First-principles data

Crystal, Functional, Remark, Result
glassy 35.1Ta₂O₅–25.7BaO–23TiO₂–16.2GeO₂ (mol%), r2SCAN+rVV10, a learned potential made the glass, harmonic heat capacity (100 K) 0.153 J/(g K); harmonic heat capacity (150 K) 0.219 J/(g K); harmonic heat capacity (200 K) 0.269 J/(g K); harmonic heat capacity (250 K) 0.307 J/(g K); harmonic heat capacity (300 K) 0.336 J/(g K); harmonic heat capacity (400 K) 0.375 J/(g K)
glassy Sb₂₃Te₆₇Se₁₀, r2SCAN+rVV10, a learned potential made the glass, harmonic heat capacity (100 K) 0.174 J/(g K); harmonic heat capacity (150 K) 0.190 J/(g K); harmonic heat capacity (200 K) 0.196 J/(g K); harmonic heat capacity (250 K) 0.199 J/(g K); harmonic heat capacity (300 K) 0.201 J/(g K); harmonic heat capacity (400 K) 0.203 J/(g K)
glassy Al₂₅Ti₁₂.₅O₆₂.₅, r2SCAN+rVV10, a learned potential made the glass, harmonic heat capacity (100 K) 0.224 J/(g K); harmonic heat capacity (150 K) 0.389 J/(g K); harmonic heat capacity (200 K) 0.532 J/(g K); harmonic heat capacity (250 K) 0.647 J/(g K); harmonic heat capacity (300 K) 0.737 J/(g K); harmonic heat capacity (400 K) 0.857 J/(g K)
glassy Zr₀.₄Hf₀.₃₉Al₀.₂₁O₁.₇₀₃N₀.₁₂₈, r2SCAN+rVV10, a learned potential made the glass, harmonic heat capacity (100 K) 0.142 J/(g K); harmonic heat capacity (150 K) 0.221 J/(g K); harmonic heat capacity (200 K) 0.285 J/(g K); harmonic heat capacity (250 K) 0.333 J/(g K); harmonic heat capacity (300 K) 0.369 J/(g K); harmonic heat capacity (400 K) 0.416 J/(g K)
melt-quenched amorphous Ta₅₁Ni₄₉, r2SCAN, a learned potential made the glass, harmonic heat capacity (100 K) 0.136 J/(g K); harmonic heat capacity (150 K) 0.168 J/(g K); harmonic heat capacity (200 K) 0.183 J/(g K); harmonic heat capacity (250 K) 0.191 J/(g K); harmonic heat capacity (300 K) 0.195 J/(g K); harmonic heat capacity (400 K) 0.200 J/(g K)
glassy 82SiO₂–6La₂O₃–8.7BaO–3.3K₂O (mol%), r2SCAN+rVV10, a learned potential made the glass, harmonic heat capacity (100 K) 0.235 J/(g K); harmonic heat capacity (150 K) 0.344 J/(g K); harmonic heat capacity (200 K) 0.432 J/(g K); harmonic heat capacity (250 K) 0.505 J/(g K); harmonic heat capacity (300 K) 0.565 J/(g K); harmonic heat capacity (400 K) 0.655 J/(g K)
glassy Ge₄₀S₆₀, r2SCAN+rVV10, a learned potential made the glass, harmonic heat capacity (100 K) 0.272 J/(g K); harmonic heat capacity (150 K) 0.357 J/(g K); harmonic heat capacity (200 K) 0.410 J/(g K); harmonic heat capacity (250 K) 0.442 J/(g K); harmonic heat capacity (300 K) 0.462 J/(g K); harmonic heat capacity (400 K) 0.484 J/(g K)
glassy In₂₈.₅₇Zn₁₄.₂₉O₅₇.₁₄, r2SCAN+rVV10, a learned potential made the glass, harmonic heat capacity (100 K) 0.182 J/(g K); harmonic heat capacity (150 K) 0.261 J/(g K); harmonic heat capacity (200 K) 0.320 J/(g K); harmonic heat capacity (250 K) 0.361 J/(g K); harmonic heat capacity (300 K) 0.391 J/(g K); harmonic heat capacity (400 K) 0.427 J/(g K)
glassy Sb₂₄Te₄₄Se₃₂, r2SCAN+rVV10, a learned potential made the glass, harmonic heat capacity (100 K) 0.184 J/(g K); harmonic heat capacity (150 K) 0.204 J/(g K); harmonic heat capacity (200 K) 0.213 J/(g K); harmonic heat capacity (250 K) 0.217 J/(g K); harmonic heat capacity (300 K) 0.220 J/(g K); harmonic heat capacity (400 K) 0.222 J/(g K)
glassy Sb₃₉Ge₅Se₅₆, r2SCAN+rVV10, a learned potential made the glass, harmonic heat capacity (100 K) 0.199 J/(g K); harmonic heat capacity (150 K) 0.228 J/(g K); harmonic heat capacity (200 K) 0.242 J/(g K); harmonic heat capacity (250 K) 0.248 J/(g K); harmonic heat capacity (300 K) 0.252 J/(g K); harmonic heat capacity (400 K) 0.256 J/(g K)
amorphous Sb18Ge17Te65, r2SCAN+rVV10, a learned potential made the glass, harmonic heat capacity (500 K) 0.211 J/(g K); harmonic heat capacity (600 K) 0.211 J/(g K)
amorphous C61Si33H6 at 2.788 g/cm³, r2SCAN+rVV10, a learned potential made the glass, harmonic heat capacity (100 K) 0.143 J/(g K); harmonic heat capacity (150 K) 0.307 J/(g K); harmonic heat capacity (200 K) 0.473 J/(g K); harmonic heat capacity (250 K) 0.625 J/(g K); harmonic heat capacity (300 K) 0.756 J/(g K); harmonic heat capacity (400 K) 0.956 J/(g K)